Simulation summary

## Fe<sub>3</sub>RhSb<sub>8</sub> [#10], 121Sb Mössbauer resonance
DFT (r2SCAN) results
mean isomer shift δ with respect to InSb: -0.45 mm/s

## ZrTi6Sb6 [P6/mmm], 121Sb Mössbauer spectrum
DFT (r2SCAN) results
mean isomer shift δ with respect to InSb: 1.06 mm/s

## Na<sub>3</sub>InSb<sub>2</sub> [#14], 121Sb Mössbauer resonance
r2SCAN+rVV10 results
mean isomer shift δ with respect to InSb: 0.51 mm/s

## Bi5Sb7 [Cm], 121Sb Mössbauer spectrum
r2SCAN+rVV10 results
mean isomer shift δ with respect to InSb: -2.22 mm/s

## Ca2MgNi4Sb3 [P-4m2], 121Sb Mössbauer spectrum
DFT (r2SCAN) results
mean isomer shift δ with respect to InSb: 2.18 mm/s

## Ba<sub>2</sub>PdSb<sub>2</sub> [#12], 121Sb Mössbauer resonance
r2SCAN+rVV10 results
mean isomer shift δ with respect to InSb: 0.76 mm/s

## jamesonite Pb<sub>4</sub>FeSb<sub>6</sub>S<sub>14</sub>, 121Sb Mössbauer resonance
DFT (r2SCAN) results
mean isomer shift δ with respect to InSb: -5.29 mm/s